First-principles data

formula; space group; case; method; remark; result; experiment
RbBe2F5; C2; electrons; HSE06+SOC; -; "Seebeck coefficient α for a doping density of 1e+18/cm³ at 600 K -514 μV/K; Seebeck coefficient α for a doping density of 1e+19/cm³ at 600 K -318 μV/K; Seebeck coefficient α for a doping density of 1e+20/cm³ at 600 K -139 μV/K"; -
CuInTiTe₃; Cmcm; -; r²SCAN+rVV10; -; "nearest-neighbour Cu–Te distance 2.55 angstrom; nearest-neighbour Ti–Te distance 2.82 angstrom; nearest-neighbour In–Te distance 3.29 angstrom"; -
BaPd₃Sb₅; P6/mmm; -; DFT (r2SCAN); -; "frequency of the highest optical mode at q = 0 neglecting LO–TO splitting 215 cm⁻¹; minimum optical vibrational frequency -83 cm⁻¹"; -
Ca₂PdZn₃Al₄; P4̄m2; -; DFT (r2SCAN); -; "Pd 4d PDOS per atom integrated over occupied states 9.4; centre of gravity of the occupied Pd 4d states with respect to the Fermi energy -3.53 eV; Zn 3d PDOS per atom integrated over occupied states 9.9; centre of gravity of the occupied Zn 3d states with respect to the Fermi energy -7.63 eV; Al 3p PDOS per atom integrated over occupied states 2.9; centre of gravity of the occupied Al 3p states with respect to the Fermi energy -2.68 eV"; -
Ti₆GeSb; Amm2; 1:1 superlattice; hybrid DFT (HSE06); doubtful: it includes the strain energy of another functional's geometry; ΔH_f -0.41 eV atom⁻¹; -
alpha-BeBr₂; -; -; B3LYP; it relaxed far from the starting structure; ΔH_f -1.25 eV atom⁻¹; formation enthalpy = -1.222 eV/atom (298 K)
CsDyMo₂O₈; P2/c; -; DFT (r2SCAN); -; "elastic modulus c44 17.8 GPa; elastic modulus c55 9.1 GPa; elastic modulus c66 12.5 GPa; elastic modulus c15 5.4 GPa; elastic modulus c25 2.1 GPa; elastic modulus c35 -3.1 GPa"; -
CuMoO₄-III; -; -; r²SCAN+U; -; "calculated smallest direct band-gap energy E_g,dir 2.03 eV; calculated band-gap energy (incl. SOC) 1.94 eV"; -
PbBi₂CdO₆; R3; -; DFT (r2SCAN); -; "highest lattice vibrational frequency 550 cm⁻¹; phonon band centre 255 cm⁻¹; Θ_D from the first moment of the phonon DOS 490 K; largest phonon band gap 13 cm⁻¹; vibrational zero-point energy 47.5 meV/atom; constant-volume specific heat capacity at 298 K 0.256 kJ/(kg K)"; -
Ca₃CdO₄; Pmmm; -; BLYP; -; "energy at which optical absorption first reaches 10 per micrometre 3.774 eV; reflectivity R(λ = 589 nm) 13.56 %; refractive index at a wavelength of 589 nm 2.166; optical constant k at λ = 589 nm 0.000; refractive index at a wavelength of 193 nm 2.143; optical constant k at λ = 193 nm 0.848"; -
Ti₅Ga₂As; Amm2; -; DFT (r2SCAN); -; "modulus of rigidity 85.7 GPa; tensile modulus 212 GPa; Poisson's ratio σ 0.24; density 5.85 g/cc; bulk modulus −V(∂P/∂V) 134 GPa; universal anisotropic index 0.10"; -
MgNiGa6; R-3m; -; DFT (r2SCAN); -; DOS at E_F 0.30 per eV per atom; -